First-principles data

Crystal, Space group, Method, Colour CIELAB (L*), Colour CIELAB (a*), Colour CIELAB (b*), Colour CIELAB (C*)
NdNi₄Cd, F4̄3m, r2SCAN, 81, 0.00, 13, 13
RhIr2Sn4, R-3m, r2SCAN, 74, 3, 3, 4
CoRhPt, I4mm, r2SCAN, 88, 1, 3, 3
Ca₃NiCu₂Al₆, R3̄m, r2SCAN, 82, 2, 5, 6
Zr4RhIr, I422, r2SCAN, 80, -4, 5, 6
Rh₄Pt₃Cu, C2/m, r2SCAN, 90, 0.00, 3, 3
Mg₂Zn₃Al₂, C2/m, r2SCAN, 93, -2, -2, 3
CaNi₂Sn₂, C2/m, r2SCAN, 73, 6, 8, 10
Pd₂Bi₂Te, Cmc2₁, r2SCAN, 84, 1, 3, 3
Ac₃V₂N₆, I4/mmm, r2SCAN, 66, -1, 0.00, 1
Hf₂Ir₃Al, P6₃/mmc, r2SCAN, 78, 4, 1, 4
Sc₂Pd₄Sn₃, P3̄m1, r2SCAN, 74, 5, 7, 9
YAgZnIn, F4̄3m, r2SCAN, 83, 2, 7, 7
Pt2MnGa, I4/mmm, r2SCAN, 77, 1, 5, 5
SrMgGe, P4/nmm, r2SCAN, 77, -4, -4, 5
Rh₅Si₃, Pbam, r2SCAN, 80, -1, 4, 4
Cu₅Al, C2/m, r2SCAN, 87, 7, 25, 26
Ti3PN2, P63/mmc, r2SCAN, 86, 2, 10, 10
CrRh₂Pd, R3̄m, r2SCAN, 87, 1, 0.00, 1
GaV₂O₄, I4₁/amd, r²SCAN+U, 43, -2, -4, 4
VMo₅, Cmmm, r2SCAN, 81, -1, 1, 1
Sr₂PtAu, P4/mmm, r2SCAN, 76, 1, 4, 4
AgMnO₃, Cmmm, r²SCAN+U, 64, 0.00, 1, 1
Sc₃Te₂Se, C2/m, r2SCAN, 54, 17, -3, 17